DFT-r2SCAN run on Y3Pd3Cu in Imm2 finished: reflectance at a wavelength of 450 nm = 48 %, reflectance at a wavelength of 550 nm = 46 %, reflectance at a wavelength of 633 nm = 54 %, reflectance at a wavelength of 650 nm = 55 %
DFT-r2SCAN run on V2PtGa in P4/mmm finished: reflectance at a wavelength of 450 nm = 51 %, reflectance at a wavelength of 550 nm = 54 %, reflectance at a wavelength of 633 nm = 58 %, reflectance at a wavelength of 650 nm = 58 %